Calculated properties

At the DFT-HSE06 level, Ag2PoI4 (space group I4/m) shows a theoretical minimum direct energy gap of 2.36 eV, a theoretical band gap with SOC of 2.33 eV and a theoretical lowest direct energy gap with spin–orbit effects of 2.35 eV.
At the r2SCAN+rVV10 level, Br$_8$Hg$_2$PdRb$_2$ (space group No. 12) shows a single-axis rms displacement u$_{rms}$ (Rb, 298 K) of 0.176 angstrom, a single-axis rms displacement u$_{rms}$ (Hg, 298 K) of 0.200 angstrom, a single-axis rms displacement u$_{rms}$ (Pd, 298 K) of 0.134 angstrom and a single-axis rms displacement u$_{rms}$ (Br, 298 K) of 0.176 angstrom.